DFT results

Br6CuRb2Sc (space group No. 225) was studied in r²SCAN+rVV10, where its electron effective mass equals 4.90 electron masses. FrMoF4 (space group P4/mbm) was studied in r²SCAN+U, where its electron effective mass equals 1.00 electron masses. Ag2CaCl8Tl (space group No. 10) was studied in r²SCAN+rVV10, where its electron effective mass equals 2.60 electron masses. copper(I) nitrate (space group No. 167) was studied in HSEsol (remark: doubtful), where its electron effective mass equals 2.38 electron masses. O7Pt2Tl2 pyrochlore was studied in DFT-r2SCAN, where its electron effective mass equals 0.50 electron masses. LiNbPtZn (space group No. 216) was studied in WC, where its electron effective mass equals 0.20 electron masses.